Formula, Space group, Case, Functional, Remark, Result, observed
intermetallic PdAuBi4, #140, -, r²SCAN+rVV10, -, nearest neighbours (Pd–Bi) 3.01 Å; nearest neighbours (Au–Bi) 3.08 Å, -
yttrium rhodium zinc silicide (YRhZnSi), #19, -, DFT-r2SCAN, -, volume 17.2 Å³ per atom, -
K2Ge2Se5, #14, -, DFT-r2SCAN, -, mean electron effective mass 0.45 electron masses, -
epsilon-MoO3, -, Ni on the Mo site, r²SCAN+rVV10 with HSE06 band edges, -, emission width at 300 K (electron capture at charge +1) 0.59 eV, -
C12H16K2MgN12O16, #12, -, r²SCAN+rVV10, -, mean electron effective mass 3.30 electron masses, -
magnesium cadmium boride (MgCdB4), #8, -, r²SCAN+D4, doubtful: it includes the strain energy of another functional's geometry, energy relative to the Pmmm order -3.080 meV/atom, -
SiHBr3, #173, at 4 GPa, r²SCANh, -, calculated band gap 5.51 eV, -
trigonal Se, -, "(01-11) facet, half a plane of Se termination above Se and Se, from the bulk band edges", DFT-HSE06, -, surface electron affinity 3.84 eV, "Se (hexagonal, P3121): surface electron affinity 4.73 eV"